Computed values

Q: What does PBEsol+D3(BJ) give for AgBGeO₄ in I4̄?
A: The E_form is -1.57 eV/atom.

Task: estimate the DFT-r2SCAN result for Yb5Pt2 in C2/c.
Answer: E_form -0.89 eV/atom